formula  space group  theory  result
Ca2 O6 Ti1 Zr1  P4/mmm, No. 123  SevenNet-0 (machine-learned potential)  unit cell volume 131.8 Å³; number of formula units Z 1
Hf1 Mo1 Pd1 Ti1  F-43m, No. 216  HSE06 hybrid DFT  unit cell volume 265.4 Å³; number of formula units Z 4
Xe  Fmmm, No. 69  DFT-LDA  unit cell volume 438.9 Å³; number of atoms in the cell 8
Ge2 In2 S5  P-3m1, No. 164  r²SCAN+rVV10  unit cell volume 190.7 Å³; number of atoms in the cell 9
Bi2 Hf1 O6 Pb1  R3, No. 146  HSEsol  unit cell volume (hexagonal axes) 459.8 Å³; number of formula units Z 3
beta-PbO  Pbcm  r²SCAN+rVV10  unit cell volume (8 atoms) 153.7 Å³; volume per atom 19.21 Å³
LiSnS2  R-3m  GGA-PBEsol  unit cell volume (hexagonal axes, 12 atoms) 226.5 Å³; volume per atom 18.88 Å³
Lu1 O3 Sb1  R-3, No. 148  GGA-PBEsol  unit cell volume (hexagonal axes) 433.4 Å³; number of formula units Z 6; volume per atom 14.45 Å³